Compound, Symmetry, Functional, Result, lab value
Y2MgCu4Ga3, "P-4m2, #115", DFT-r2SCAN, shear modulus 28.1 GPa; Young's modulus 76.6 GPa; Poisson ratio 0.36; density 6.35 g/cm³; hydrostatic bulk modulus 91.9 GPa; universal anisotropy index 0.69, -
Lu2MnS4 thiospinel, -, DFT-r2SCAN, shear modulus 28.9 GPa; Young's modulus 76.3 GPa; Poisson ratio 0.32; density 5.47 g/cm³; hydrostatic bulk modulus 70.9 GPa; universal anisotropy index 0.31, density = 5.44 g/cm³ (spinel)
FeVSbO6, P42nm, r²SCAN+U, shear modulus 114 GPa; Young's modulus 293 GPa; Poisson ratio 0.28; density 5.63 g/cm³; hydrostatic bulk modulus 224 GPa; universal anisotropy index 1.1, -
Zr4BeB7, P-6m2, DFT-r2SCAN, shear modulus 213 GPa; Young's modulus 486 GPa, -